r2SCAN+rVV10 run on C10H8MnN6O4S2 (space group #2) finished: ⟨q_Bader⟩(Mn) = 1.64 e, ⟨q_Bader⟩(C) = 0.48 e, ⟨q_Bader⟩(O) = -0.66 e, ⟨q_Bader⟩(N) = -0.97 e, ⟨q_Bader⟩(H) = 0.19 e, ⟨q_Bader⟩(S) = 0.25 e
r2SCAN+rVV10 run on KNaGa2Cl8 (space group R-3) finished: ⟨q_Bader⟩(K) = 0.90 e, ⟨q_Bader⟩(Na) = 0.89 e, ⟨q_Bader⟩(Ga) = 1.65 e, ⟨q_Bader⟩(Cl) = -0.64 e